DFT-r2SCAN run on LaYMn2Si2C in Cm finished: field gradient Vzz (C) = -2.03 ×10²¹ V/m², field gradient's asymmetry (C) = 0.48
r2SCAN+rVV10 run on Au5Ge2Te7 in C2 finished: field gradient Vzz (Ge) = 3.68 ×10²¹ V/m², field gradient's asymmetry (Ge) = 0.28, quadrupole coupling size (Ge) = 17.4 MHz, highest NQR line (Ge) = 2.89 MHz
r2SCAN+rVV10 run on Y2La2CSb2 in I4/mmm finished: field gradient Vzz (C) = 0.77 ×10²¹ V/m², field gradient's asymmetry (C) = 0.00, field gradient Vzz (Sb) = -2.20 ×10²¹ V/m², field gradient's asymmetry (Sb) = 0.00, quadrupole coupling size (Sb) = 28.9 MHz, highest NQR line (Sb) = 8.68 MHz
DFT-r2SCAN run on TiRh2Pt in P4/mmm finished: field gradient Vzz (Ti) = 0.05 ×10²¹ V/m², field gradient's asymmetry (Ti) = 0.00, quadrupole coupling size (Ti) = 0.285 MHz, highest NQR line (Ti) = 0.061 MHz, field gradient Vzz (Rh) = -3.27 ×10²¹ V/m²
r2SCAN+rVV10 run on PbBa3Te4 in Pmmm finished: field gradient Vzz (Pb) = 6.51 ×10²¹ V/m², field gradient's asymmetry (Pb) = 0.33
DFT-r2SCAN run on SrGeS2 in Pm finished: field gradient Vzz (Sr) = -2.99 ×10²¹ V/m², field gradient's asymmetry (Sr) = 0.89, quadrupole coupling size (Sr) = 22.0 MHz, highest NQR line (Sr) = 3.43 MHz, field gradient Vzz (Ge) = -15.9 ×10²¹ V/m², field gradient's asymmetry (Ge) = 0.09
DFT-r2SCAN run on Sr2CrNpS6 in P21/c finished: field gradient Vzz (Sr) = -2.36 ×10²¹ V/m², field gradient's asymmetry (Sr) = 0.30, quadrupole coupling size (Sr) = 17.4 MHz, highest NQR line (Sr) = 2.88 MHz, field gradient Vzz (Cr) = 0.85 ×10²¹ V/m², field gradient's asymmetry (Cr) = 0.25
DFT-r2SCAN run on Sc5Ge2Bi2 in Cmce finished: field gradient Vzz (Ge) = 4.83 ×10²¹ V/m², field gradient's asymmetry (Ge) = 0.42, quadrupole coupling size (Ge) = 22.9 MHz, highest NQR line (Ge) = 3.76 MHz, field gradient Vzz (Bi) = -11.0 ×10²¹ V/m², field gradient's asymmetry (Bi) = 0.67